When Hf2PtS2Te3Se (Cm) is calculated with rev-vdW-DF2, the cell volume is 470.1 Å³, the number of atoms in the cell is 18 and the volume per atom is 26.12 Å³.
When Cr11MnP6 (Imm2, no. 44) is calculated with PBE, the unit cell volume is 420.5 Å³, the number of formula units Z is 2 and the volume per atom is 11.68 Å³.